PdPtSn in P21/m by DFT (r2SCAN) => stiffness matrix element C46 1.0 GPa
MnZr2TaO8 in C2/m by r2SCAN+U => stiffness matrix element C46 3.9 GPa
double perovskite NiMnIn2O6 by r2SCAN+U => stiffness matrix element C11 336 GPa, stiffness matrix element C12 157 GPa, stiffness matrix element C13 132 GPa, stiffness matrix element C22 381 GPa, stiffness matrix element C23 130 GPa, stiffness matrix element C33 237 GPa
RbGdW2O8 in #15 by DFT (r2SCAN) => stiffness matrix element C46 -15.0 GPa
CuNb3O8 in #14 by DFT (r2SCAN) => stiffness matrix element C11 193 GPa, stiffness matrix element C12 116 GPa, stiffness matrix element C13 95.5 GPa, stiffness matrix element C22 246 GPa, stiffness matrix element C23 117 GPa, stiffness matrix element C33 193 GPa
MgMnRu4Ga2 in #123 by DFT (r2SCAN) => stiffness matrix element C11 359 GPa, stiffness matrix element C12 81.0 GPa, stiffness matrix element C13 150 GPa, stiffness matrix element C33 279 GPa, stiffness matrix element C44 138 GPa, stiffness matrix element C66 68.4 GPa
CaCTeO5 in #61 by DFT (r2SCAN) => stiffness matrix element C11 65.7 GPa, stiffness matrix element C12 37.8 GPa, stiffness matrix element C13 51.7 GPa, stiffness matrix element C22 119 GPa, stiffness matrix element C23 47.7 GPa, stiffness matrix element C33 129 GPa
Ca2Bi2O2Se3 in #12 by DFT (r2SCAN) (remark: elastically unstable) => stiffness matrix element C44 12.5 GPa, stiffness matrix element C55 28.3 GPa, stiffness matrix element C66 -6.5 GPa, stiffness matrix element C15 -1.6 GPa, stiffness matrix element C25 7.2 GPa, stiffness matrix element C35 8.4 GPa
Ta2Sb5S12 in C2/m by r2SCAN+rVV10 => stiffness matrix element C44 3.5 GPa, stiffness matrix element C55 8.5 GPa, stiffness matrix element C66 17.1 GPa, stiffness matrix element C15 17.0 GPa, stiffness matrix element C35 0.7 GPa
SrPtIn2 in #63 by DFT (r2SCAN) => stiffness matrix element C11 118 GPa, stiffness matrix element C12 42.9 GPa, stiffness matrix element C13 62.5 GPa, stiffness matrix element C22 73.0 GPa, stiffness matrix element C23 33.1 GPa, stiffness matrix element C33 97.0 GPa
NbFe8Al3 in #156 by DFT (r2SCAN) => stiffness matrix element C11 256 GPa, stiffness matrix element C12 78.5 GPa, stiffness matrix element C13 71.6 GPa, stiffness matrix element C33 278 GPa, stiffness matrix element C44 58.4 GPa, stiffness matrix element C14 -1.5 GPa
La2InSb in Cmcm by r2SCAN+rVV10 => stiffness matrix element C44 18.5 GPa, stiffness matrix element C55 56.9 GPa, stiffness matrix element C66 19.6 GPa
AgAuF5 in P-1 by DFT (r2SCAN) => stiffness matrix element C11 163 GPa, stiffness matrix element C12 9.3 GPa, stiffness matrix element C13 16.6 GPa, stiffness matrix element C22 28.3 GPa, stiffness matrix element C23 26.7 GPa, stiffness matrix element C33 66.3 GPa
Y4ZnSi3 in Pmm2 by DFT (r2SCAN) => stiffness matrix element C44 56.6 GPa, stiffness matrix element C55 50.7 GPa, stiffness matrix element C66 88.4 GPa
Pt6Si5 in P21/m by DFT (r2SCAN) => stiffness matrix element C44 75.5 GPa, stiffness matrix element C55 77.6 GPa, stiffness matrix element C66 89.7 GPa, stiffness matrix element C15 -17.2 GPa, stiffness matrix element C25 1.8 GPa, stiffness matrix element C35 -20.1 GPa
Ca2MgAu3Al4 in #115 by DFT (r2SCAN) => stiffness matrix element C11 93.0 GPa, stiffness matrix element C12 62.2 GPa, stiffness matrix element C13 71.1 GPa, stiffness matrix element C33 105 GPa, stiffness matrix element C44 33.1 GPa, stiffness matrix element C66 34.6 GPa